When BiSi2TaO8 [I-4m2, #119] is calculated with MACE-MPA-0 (machine-learned potential), the cell volume V (Z = 2) is 285.9 Å³.
When SnCdO2 [P4mm, #99] is calculated with vdW-DF2, the cell volume V (4 atoms) is 80.07 Å³.